Computed values

Compound & Space group & Functional & La 5d electron count per atom (filled states) & La 4f electron count per atom (filled states) & Mean energy of the filled lanthanum 4f states measured from the valence band edge [eV] & Pu 6d electron count per atom (filled states) & Pu 5f electron count per atom (filled states) & Mean energy of the filled plutonium 5f states measured from the valence band edge [eV] \\
\hline
Na3La2PuS6 & C2/m & r2SCAN+rVV10 & 1.7 & 0.2 & -2.16 & 2.0 & 5.3 & -0.61 \\